{"compound": "triclinic C6H3B3F9K3(010) surface", "space_group": "P-1", "system": "top layer F, then KHF, from the bulk band edges", "method": "r2SCAN+rVV10", "CBM depth below vacuum [eV]": 1.50}
{"compound": "orthorhombic Na2NiCrF7(110) surface", "space_group": "Imma", "system": "top layer half a plane of F, then F and 2 F, from the bulk band edges", "method": "r2SCAN+U", "CBM depth below vacuum [eV]": 3.40}
{"compound": "BaSi2-type barium digermanide(101) surface", "system": "top layer 2 Ge, then Ba, from the bulk band edges", "method": "HSE06", "CBM depth below vacuum [eV]": 3.08}
{"compound": "Cs2PdHgCl6", "space_group": "I4/mmm", "system": "(100) surface, 14.8 Å film", "method": "PBEsol", "CBM depth below vacuum [eV]": 4.96}
{"compound": "monoclinic lead hafnate(010) surface", "space_group": "P2_1/m", "system": "8.6-Å-thick slab", "method": "LAK", "CBM depth below vacuum [eV]": 2.15}
{"compound": "orthorhombic YCuO3(100) surface", "space_group": "Pbcm", "system": "top layer YO2, then O, from the bulk band edges", "method": "HSE06", "CBM depth below vacuum [eV]": 3.98}
{"compound": "triclinic C11H10Cl2CuIN2S2(010) surface", "space_group": "P-1", "system": "top layer HCl, then H, from the bulk band edges", "method": "r2SCAN+rVV10", "CBM depth below vacuum [eV]": 3.11}
{"compound": "BaCuTaS4", "space_group": "P21/m", "system": "(111) surface, ending in CuS over S and S, from the bulk band edges", "method": "r2SCAN+rVV10", "CBM depth below vacuum [eV]": 3.96}
{"compound": "orthorhombic K2CdO2(010) surface", "space_group": "Pbcn", "system": "12.3-Å-thick slab", "method": "HSE06", "CBM depth below vacuum [eV]": 1.96}
{"compound": "orthorhombic CsTmZnTe3(011) surface", "space_group": "Cmcm", "system": "top layer Zn, then Te, from the bulk band edges", "method": "r2SCAN+rVV10", "remark": "4f levels left out", "CBM depth below vacuum [eV]": 3.18}
{"compound": "tetragonal Mg2SnSiAs4(001) surface", "space_group": "I-4", "system": "top layer half a plane of As, then MgSi, from the bulk band edges", "method": "HSE06", "CBM depth below vacuum [eV]": 3.91}
{"compound": "Cs2NaCrF6", "space_group": "Fm-3m", "system": "(110) surface, 9.2 Å film", "method": "HSEsol", "CBM depth below vacuum [eV]": 1.70}
{"compound": "orthorhombic KNaGeO3(110) surface", "space_group": "Pna2_1", "system": "top layer Na, then KO, from the bulk band edges", "method": "HSE06", "CBM depth below vacuum [eV]": 0.60}
{"compound": "NaH3ZnO3", "space_group": "P42bc", "system": "(110) surface, 7.6 Å film", "method": "HSE06", "CBM depth below vacuum [eV]": 2.43}
{"compound": "monoclinic Sr2AgAuO4(110) surface", "space_group": "C2/m", "system": "top layer half a plane of SrAg, then O, from the bulk band edges", "method": "r2SCAN", "CBM depth below vacuum [eV]": 0.95}
{"compound": "HfPt2S3Se3", "space_group": "Cm", "system": "sheet, 1 layer", "method": "HSE03", "remark": "doubtful", "CBM depth below vacuum [eV]": 4.67}